crystal  space group  functional  remark  result
ThOTe  #129  r2SCAN  -  magnetic moment per formula unit 0.00 μB
rutile NiF$_{2}$  #136  PBE  not the ground state  total spin moment 2.00 μB per formula unit
Cs$_{4}$TlPb$_{2}$BiF$_{12}$  #148  PBE0  -  total spin moment 0.00 μB per formula unit
Li$_{3}$RhO$_{4}$  #65  r²SCAN+D3(BJ)  -  magnetic moment 0.00 μB/formula unit